Within PBEsol, rhombohedral Ga7P2As2Sb3 in R3m is found to have a unit-cell volume (hexagonal axes, Z = 3) of 1023 Å³.